{"compound": "intermetallic Hf₂Co₄Ga₃", "space_group": "C2/m", "method": "r²SCAN", "formation enthalpy [eV/atom]": -0.36}
{"compound": "Hf₂Zr₃TiN₆ (hafnium zirconium titanium nitride)", "space_group": "C2/m", "method": "r²SCAN", "Fermi-level density of states [per eV per atom]": 0.34}
{"compound": "Pnma TiB(101) on P-3m1 HfS2(0001)", "method": "r2SCAN+rVV10", "remark": "this method failed a lab check: work of separation", "ideal work of separation (W_sep) [J/m2]": 2.35}
{"compound": "intermetallic Y₆Pd₅Cu", "space_group": "Cmmm", "method": "r²SCAN", "atomic volume [Å3/atom]": 21.3}
{"compound": "AgHg₂InS₄ (silver mercury indium sulfide)", "space_group": "I4̄2m", "method": "r2SCAN+rVV10", "energy separation between the two highest valence bands [eV]": 0.04}
{"compound": "Sc2Pt4ZnSi3", "space_group": "P-4m2", "method": "r²SCAN", "electric field gradient Vzz at Sc [×10²¹ V/m²]": 2.96, "ηQ(Sc)": 0.24, "magnitude of e²qQ/h at the Sc site [MHz]": 15.7, "highest ν_NQR(Sc) [MHz]": 3.35, "electric field gradient Vzz at Zn [×10²¹ V/m²]": -1.85, "ηQ(Zn)": 0.00}
{"compound": "Sr5Ge2Te2", "space_group": "Cmce", "method": "r2SCAN+rVV10 shifted to the HSE06 gap", "long-wavelength refractive index": 3.01, "high-frequency dielectric constant": 9.06, "refractive index at 589 nm": 3.86, "birefringence in the long-wavelength limit": 0.148, "Δn at 589 nm": 0.391, "direct absorption onset at α = 1 μm⁻¹ [eV]": 1.38}
{"compound": "CdSeTe (81.25% Te)/MgSTe (93.75% Te) heterojunction (substrate: MgS₀.₀₆₂₅Te₀.₉₃₇₅(110))", "method": "HSE06+SOC", "electron barrier from CdSe₀.₁₈₇₅Te₀.₈₁₂₅ into MgS₀.₀₆₂₅Te₀.₉₃₇₅ [eV]": 1.063, "hole barrier from CdSe₀.₁₈₇₅Te₀.₈₁₂₅ into MgS₀.₀₆₂₅Te₀.₉₃₇₅ [eV]": 0.666, "calculated Eg(CdSe₀.₁₈₇₅Te₀.₈₁₂₅) [eV]": 1.173, "calculated Eg(MgS₀.₀₆₂₅Te₀.₉₃₇₅) [eV]": 2.902}
{"compound": "intermetallic Mg₄NiPt₃", "space_group": "I4/mmm", "method": "r²SCAN", "magnitude of e²qQ/h at the Ni site [MHz]": 2.27, "highest ν_NQR(Ni) [MHz]": 1.13}
{"compound": "intermetallic ScPtCo₄", "space_group": "F4̄3m", "method": "SevenNet-l3i5 (machine-learned potential)", "atomic volume [Å3/atom]": 13.3}
{"compound": "In₅AsP₄(312)", "space_group": "I4̄", "method": "r2SCAN+rVV10", "surface energy γ [J/m2]": 0.82}
{"compound": "t-ZrO₂", "method": "HSE06", "conduction-band effective mass [m0]": 0.79}
{"compound": "NaUIBr₄", "space_group": "C2/m", "method": "HSE06", "calculated minimum direct band gap [eV]": 2.91}
{"compound": "SrMg₃TiN₄ (strontium magnesium titanium nitride)", "space_group": "Cm", "method": "r2SCAN shifted to the HSE06 gap", "direct absorption onset at α = 1 μm⁻¹ [eV]": 3.56, "calculated blueshift of the absorption onset from the bandgap [eV]": 0.18, "direct absorption onset at α = 10 μm⁻¹ [eV]": 3.62, "α at 589 nm (direct transitions only) [per μm]": 0.00, "photovoltaic efficiency limit of a 0.5 μm film from direct optical transitions [%]": 1.0}
{"compound": "germanium-silicon-antimony-tellurium glass (24 at.% Ge, 16 at.% Si, 15 at.% Sb and 45 at.% Te)", "method": "r2SCAN with HSE06's shift", "remark": "a learned potential made the glass; this method failed a lab check: Tauc gap, between like materials", "calculated optical band gap (Tauc) [eV]": 0.701}
{"compound": "Li₃CeY₂Se₆ (lithium cerium yttrium selenide)", "space_group": "C2/m", "method": "r²SCAN", "electric field gradient Vzz at Y [×10²¹ V/m²]": 0.51, "ηQ(Y)": 0.24}